DFT results

[HSE06] Pd3Ag2 (P4/mmm, tetragonal), +1% equibiaxial strain in (001): volume per atom = 16.0 Å³/atom
[r2SCAN] AgRuO3 (R-3, rhombohedral): magnetization M = 0.00 Bohr magnetons per atom
[r2SCAN] In2AlN2As (P3m1, trigonal), -1% equibiaxial strain in (0001): (0001) out-of-plane strain = 0.788 %
[r2SCAN] TbFe6Ge4 (R-3m): modulus of rigidity (G) = 63 GPa, elastic modulus = 164 GPa
[rSCAN] VMnSi2 (F-43m, cubic) (remark: doubtful): E_f = 0.00 eV per atom
[r2SCAN+rVV10] amorphous Hf95Nb5 oxide (remark: a learned potential made the glass; this method failed its lab check; its conductivities tend to be low): thermal conductivity (Allen-Feldman, 100 K) = 0.425 W/m-K, thermal conductivity (Allen-Feldman, 150 K) = 0.593 W/m-K, thermal conductivity (Allen-Feldman, 200 K) = 0.722 W/m-K, thermal conductivity (Allen-Feldman, 250 K) = 0.818 W/m-K, thermal conductivity (Allen-Feldman, 400 K) = 0.974 W/m-K, thermal conductivity (Allen-Feldman, 500 K) = 1.02 W/m-K
[r2SCAN] BaPtF (R-3m, rhombohedral), temp. 300 K: cutoff frequency for 50% of the phonon heat transport = 46 cm^-1, cutoff frequency for 90% of the phonon heat transport = 95 cm^-1
[r2SCAN] TiFeRuAl (F-43m, cubic): modulus of rigidity (G) = 107 GPa, elastic modulus = 268 GPa, Poisson's ratio = 0.25, density = 7.20 g/cm3, bulk modulus of elasticity = 181 GPa, AU = 0.00
[r2SCAN+U+rVV10] Tl3V2Br9 (P6_3/mmc, hexagonal): mean Bader charge on thallium atoms = 0.75 e, mean Bader charge on vanadium atoms = 1.61 e, mean Bader charge on bromine atoms = -0.61 e
[r2SCAN+U] BiMn2PtO8 (Cmmm, orthorhombic): Re(ε) at 633 nm = 5.5, ε2 at 633 nm = 3.6
[r2SCAN] Y2CoAuAl4 (Amm2, orthorhombic): Re(ε) at 633 nm = 0.57, ε2 at 633 nm = 24
[r2SCAN] Cs2Rh2Cu4P5 (I4/mmm, tetragonal): density = 5.57 g/cm3, decomposition energy ΔEd (compound minus competing phases) = 38 meV atom⁻¹, E_coh = 3.91 eV per atom, total DOS at the Fermi energy = 0.36 per eV per atom
[r2SCAN with HSE06 band edges] Mg4HgS5 (R3m), Hg on S's site, site 3a at 0 0 0.95, in the growth that favours it most (remark: further charges may be stable): defect formation energy of the +2 charge state for EF at the valence band edge = -0.47 eV, defect formation energy of the +1 charge state for EF at the valence band edge = 0.89 eV, defect formation energy of the 0 charge state for EF at the valence band edge = 1.81 eV, defect formation energy of the -1 charge state for EF at the valence band edge = 4.09 eV, defect formation energy of the -2 charge state for EF at the valence band edge = 6.23 eV, defect formation energy of the -3 charge state for EF at the valence band edge = 9.40 eV
[r2SCAN] SrNb(PO4)2 (C2/m, monoclinic): antiferromagnetic ordering temperature = 5.1 K, mean-field ordering temperature = 39 K, Curie–Weiss temperature = -37 K, bandwidth of the spin-wave dispersion = 21 meV, highest magnon speed = 16 km s⁻¹
[HSE06] ordered Ga0.5Al1.5O3 (P-1, triclinic), Al vacancy (V_Al), site multiplicity 2, Wyckoff letter i, coordinates 0.32, 0.08, 0.68 (remark: further charges may be stable): trap level Et − Ev (3-/2-) = 2.22 eV, trap depth Ec − Et (3-/2-) = 3.58 eV
[r2SCAN] gallium tantalate (Cmmm, orthorhombic), temp. 300 K: median speed of the phonons responsible for heat conduction along the hardest heat-flow direction = 2.4 km s⁻¹, κ-weighted median phonon lifetime for transport along the least conductive direction = 5.3 ps
[r2SCAN+U] Ba2YCr3O7 (Pmmm): magnetization M = 0.00 Bohr magnetons per atom
[r2SCAN+SOC] VCo4Ga3 (I4/mmm, tetragonal): density of states within about 0.2 eV of the Fermi energy = 0.339 states/eV per atom, maximum site-projected spin moment = 0.783 Bohr magnetons, maximum on-site orbital magnetic moment (absolute value) = 0.017 Bohr magnetons
[r2SCAN+SOC] LaPtSi (I4_1md, tetragonal), -1.5% equibiaxial strain in (001): theoretical band gap Eg = 0.00 eV [experiment: unstrained LaPtSi (tI12, I41md): band gap 0 eV (a metal, no gap)]
[r2SCAN+rVV10] C11H11AgN2O3S (P-1, triclinic): CBM effective mass = 2.40 m_0
[SCAN] ZnSnP2 (P-4m2), +1.6% biaxial strain in the (001) plane: strain energy = 3.729 meV atom⁻¹, half-trace of the in-plane stress tensor (compression negative) = 1.911 GPa
[r2SCAN+rVV10 with HSE06 band edges] Cc Cu2SiSe3(010) on R-3 TiNb3O6(10-11): VBM of Cu2SiSe3 relative to TiNb3O6 = 0.421 eV, CBM of Cu2SiSe3 relative to TiNb3O6 = 0.486 eV
[r2SCAN+U] NaCa2VF8 (Cmmm, orthorhombic): Curie–Weiss temperature = 0.093 K
[r2SCAN] ordered Cs0.5K0.5GeAs (P3m1, trigonal): volume per atom = 29.3 Å³/atom